{"formula": "AuNiTi₂", "sg": "P4mm, no. 99", "xc": "DFT (r2SCAN)", "energy above the convex hull [meV per atom]": 83, "cohesive energy [eV/atom]": 4.73, "D(E_F) [per eV per atom]": 0.64, "bare Sommerfeld coefficient [mJ/(mol K²)]": 6.08, "crystallographic density D_x [g cm⁻³]": 9.66, "DFT+SOC formation energy [eV/atom]": -0.386}
{"formula": "Au₂RhMg", "sg": "P4/mmm, no. 123", "xc": "DFT (r2SCAN)", "energy above the convex hull [meV per atom]": 24, "cohesive energy [eV/atom]": 3.86, "D(E_F) [per eV per atom]": 0.52, "bare Sommerfeld coefficient [mJ/(mol K²)]": 4.92, "crystallographic density D_x [g cm⁻³]": 13.46, "DFT+SOC formation energy [eV/atom]": -0.375}
{"formula": "PtRhSb₆", "sg": "C2/m, no. 12", "xc": "r²SCAN+rVV10", "energy above the convex hull [meV per atom]": 58, "cohesive energy [eV/atom]": 3.95, "D(E_F) [per eV per atom]": 0.51, "bare Sommerfeld coefficient [mJ/(mol K²)]": 9.68, "crystallographic density D_x [g cm⁻³]": 8.30, "DFT+SOC formation energy [eV/atom]": -0.349}
{"formula": "ZnAuY", "sg": "P6₃/mmc, no. 194", "xc": "DFT (r2SCAN)", "energy above the convex hull [meV per atom]": 10, "cohesive energy [eV/atom]": 3.74, "D(E_F) [per eV per atom]": 0.64, "bare Sommerfeld coefficient [mJ/(mol K²)]": 4.56, "crystallographic density D_x [g cm⁻³]": 9.46, "DFT+SOC formation energy [eV/atom]": -0.770}
{"formula": "Rh₃CaGe₂", "sg": "P6/mmm, no. 191", "xc": "DFT (r2SCAN)", "energy above the convex hull [meV per atom]": 11, "cohesive energy [eV/atom]": 5.12, "D(E_F) [per eV per atom]": 0.36, "bare Sommerfeld coefficient [mJ/(mol K²)]": 5.04, "crystallographic density D_x [g cm⁻³]": 8.03}
{"formula": "Co₉FeV₂", "sg": "P4/mmm, no. 123", "xc": "DFT (r2SCAN)", "energy above the convex hull [meV per atom]": 70, "cohesive energy [eV/atom]": 4.73, "D(E_F) [per eV per atom]": 0.82, "bare Sommerfeld coefficient [mJ/(mol K²)]": 23.0, "crystallographic density D_x [g cm⁻³]": 8.68}
{"formula": "SnAlBa", "sg": "P6₃/mmc, no. 194", "xc": "DFT (r2SCAN)", "energy above the convex hull [meV per atom]": 8, "cohesive energy [eV/atom]": 3.53, "D(E_F) [per eV per atom]": 0.55, "bare Sommerfeld coefficient [mJ/(mol K²)]": 3.90, "crystallographic density D_x [g cm⁻³]": 4.81, "DFT+SOC formation energy [eV/atom]": -0.570}
{"formula": "AgY₂Si₃", "sg": "Imm2, no. 44", "xc": "DFT (r2SCAN)", "energy above the convex hull [meV per atom]": 0.0, "cohesive energy [eV/atom]": 4.85, "D(E_F) [per eV per atom]": 0.31, "bare Sommerfeld coefficient [mJ/(mol K²)]": 4.38, "crystallographic density D_x [g cm⁻³]": 5.15}
{"formula": "La₂SrAs₃", "sg": "P3̄m1, no. 164", "xc": "r²SCAN+rVV10", "energy above the convex hull [meV per atom]": 103, "cohesive energy [eV/atom]": 4.82, "D(E_F) [per eV per atom]": 0.84, "bare Sommerfeld coefficient [mJ/(mol K²)]": 11.94, "crystallographic density D_x [g cm⁻³]": 5.43}
{"formula": "Ti3VSe8", "sg": "R-3m", "xc": "r²SCAN+rVV10", "energy above the convex hull [meV per atom]": 22, "cohesive energy [eV/atom]": 4.61, "D(E_F) [per eV per atom]": 0.32, "bare Sommerfeld coefficient [mJ/(mol K²)]": 9.2, "crystallographic density D_x [g cm⁻³]": 5.13}
{"formula": "AlAu₅Ag₄", "sg": "P4/mmm, no. 123", "xc": "DFT (r2SCAN)", "energy above the convex hull [meV per atom]": 14, "cohesive energy [eV/atom]": 3.36, "D(E_F) [per eV per atom]": 0.24, "bare Sommerfeld coefficient [mJ/(mol K²)]": 5.7, "crystallographic density D_x [g cm⁻³]": 14, "DFT+SOC formation energy [eV/atom]": -0.138}
{"formula": "Rh₄FeZrMg₂", "sg": "P4/mmm, no. 123", "xc": "DFT (r2SCAN)", "energy above the convex hull [meV per atom]": 14, "cohesive energy [eV/atom]": 5.07, "D(E_F) [per eV per atom]": 0.19, "bare Sommerfeld coefficient [mJ/(mol K²)]": 3.60, "crystallographic density D_x [g cm⁻³]": 8.42}
{"formula": "LaPdGa", "sg": "Pnma", "xc": "DFT (r2SCAN)", "energy above the convex hull [meV per atom]": 0.0, "cohesive energy [eV/atom]": 4.51, "D(E_F) [per eV per atom]": 0.45, "bare Sommerfeld coefficient [mJ/(mol K²)]": 3.18, "crystallographic density D_x [g cm⁻³]": 8.03}
{"formula": "Al₄NiY₂Si₂", "sg": "I4/mmm, no. 139", "xc": "DFT (r2SCAN)", "energy above the convex hull [meV per atom]": 0.0, "cohesive energy [eV/atom]": 4.72, "D(E_F) [per eV per atom]": 0.33, "bare Sommerfeld coefficient [mJ/(mol K²)]": 6.93, "crystallographic density D_x [g cm⁻³]": 4.13}
{"formula": "LaY2Au2", "sg": "P4/mbm", "xc": "DFT (r2SCAN)", "energy above the convex hull [meV per atom]": 73, "cohesive energy [eV/atom]": 4.52, "D(E_F) [per eV per atom]": 1.06, "bare Sommerfeld coefficient [mJ/(mol K²)]": 12.50, "crystallographic density D_x [g cm⁻³]": 8.93, "DFT+SOC formation energy [eV/atom]": -0.744}
{"formula": "Mn4ZnAlC2", "sg": "P-6m2", "xc": "DFT (r2SCAN)", "energy above the convex hull [meV per atom]": 11, "cohesive energy [eV/atom]": 4.29, "D(E_F) [per eV per atom]": 0.37, "bare Sommerfeld coefficient [mJ/(mol K²)]": 6.96, "crystallographic density D_x [g cm⁻³]": 6.12}